Co₅GeSi₄ (P4/m)
functional: r2SCAN
conventional cell volume: 107.6 Å³
number of formula units Z: 1

Cu₆Ir₃Sc₂Zn₆ (I4/mmm)
functional: r2SCAN
volume of the unit cell (Z = 2): 462.4 Å³

ClLi₄N (R-3m)
functional: PBEsol
cell volume (hexagonal axes): 221.7 Å³
number of formula units Z: 3
volume per atom: 12.32 Å³

C₂N₄NbTa₄Zr (Cm)
functional: r2SCAN
cell volume: 287.6 Å³
number of formula units Z: 2

Ga3PAs2 (P63mc)
functional: PBEsol
cell volume V (12 atoms): 261.2 Å³

Cd₇S₄Se₃ (R3m)
functional: PBEsol
cell volume (hexagonal axes, Z = 3): 1102 Å³

CaHgI₂ (R-3m)
functional: PET-OMat-S (machine-learned potential)
unit cell volume (hexagonal axes): 583.7 Å³
number of atoms in the cell: 12

spinel Sn3N4 (Fd-3m)
functional: r2SCANh
conventional cell volume: 729.1 Å³
number of atoms in the cell: 56

ZrGaSe (P4/nmm)
functional: SevenNet-0 (machine-learned potential)
volume of the unit cell: 119.4 Å³
number of atoms in the cell: 6

4H(a)-tantalum(IV) selenide
functional: r2SCAN+D3(BJ)
unit-cell volume: 265.0 Å³
number of formula units Z: 4

α-ThSi2-type lanthanum disilicide (I4₁/amd)
functional: r2SCAN
unit-cell volume: 262.3 Å³
number of atoms in the cell: 12
volume per atom: 21.86 Å³

CoNi6Zn (Fm-3m)
functional: r2SCAN
cell volume V: 344.6 Å³
number of formula units Z: 4